Simulation summary

- La$_{2}$Pd$_{2}$PSbO$_{2}$ (P4mm, #99), in the unit cell of La$_{2}$Pd$_{2}$PAsO$_{2}$: PBEsol+DMFT Sommerfeld coefficient 6.224 mJ/(mol K²)
- W$_{2}$Mo$_{2}$CrN$_{5}$ (P3m1, #156), P3m1 configuration, 14% heteroatomic pairs: PBEsol+DMFT Sommerfeld coefficient 32.70 mJ/(mol K²)